Calculated properties

- SrCaI2Br2 [C2/m]: r²SCAN+rVV10 effective mass of electrons 0.78 mₑ
- GaNbWO6 [P-1, #2]: r2SCAN volume 11 A^3/atom
- orthorhombic AgCNS, -3% biaxial strain in the (001) plane, other dimensions held: r2SCAN total (electronic + ionic) dielectric constant 8
- Sc11Nb3O24 [P1], Mg on Sc's site, site 1a at 0.02 0.8 0.68: r²SCAN with HSE06 band edges (remark: further charges may be stable) no. of unpaired e⁻ (charge +2) 1, no. of unpaired e⁻ (charge 0) 1, no. of unpaired e⁻ (charge -1) 0.00